Computed values

orthorhombic HfTi<sub>2</sub>Pd<sub>4</sub>Sb<sub>4</sub> [Ama2] / HSE12 / calculated bandgap energy: 1.05 eV